Computed values

1. trigonal CaGe2 (space group P-3m1, no. 164): r²SCAN volume of the conventional unit cell 69.00 Å³, number of formula units Z 1, volume per atom 23.00 Å³
2. trigonal Hf2ZrTiN4 (space group P3m1, no. 156): PBEsol cell volume 88.05 Å³, number of formula units Z 1
3. orthorhombic Sc3InN4 (space group Pmmn, no. 59): PBEsol unit cell volume 184.0 Å³, number of formula units Z 2, volume per atom 11.50 Å³
4. tetragonal AgGaSe2 (space group P-4m2, no. 115): HSE06 cell volume 100.3 Å³, number of atoms in the cell 4, volume per atom 25.08 Å³